Within Boltzmann equation in the hybrid HSE06, Cd2Zn2Te3Se [C2] is found to have a coherence fraction κC/κL at 300 K (HSE06, BTE) of 1.00 %, a HSE06 Boltzmann-transport lattice thermal conductivity anisotropy (highest/lowest direction) at 300 K of 1.06, a lattice thermal conductivity along the least conductive direction at 300 K (BTE, HSE06) of 5.20 W m-1 K-1, an average phonon linewidth-to-frequency ratio at 300 K from the Boltzmann transport equation with HSE06 of 1.30 % and an orientation-averaged phonon thermal conductivity at 300 K calculated with the HSE06 hybrid functional of 5.4 W m-1 K-1.
Within Boltzmann equation in the hybrid HSE06, WNa3N3 [Cc] is found to have a coherence fraction κC/κL at 300 K (HSE06, BTE) of 30.04 %, a HSE06 Boltzmann-transport lattice thermal conductivity anisotropy (highest/lowest direction) at 300 K of 1.49, a lattice thermal conductivity along the least conductive direction at 300 K (BTE, HSE06) of 1.12 W m-1 K-1, an average phonon linewidth-to-frequency ratio at 300 K from the Boltzmann transport equation with HSE06 of 4.87 % and an orientation-averaged phonon thermal conductivity at 300 K calculated with the HSE06 hybrid functional of 1.41 W m-1 K-1.
Gd2EuTe4 [P2/m] was studied in Boltzmann equation in the hybrid HSE06, where its coherence fraction κC/κL at 300 K (HSE06, BTE) equals 3.57 % and its mean relative phonon linewidth at 300 K (HSE06) equals 1.3 %.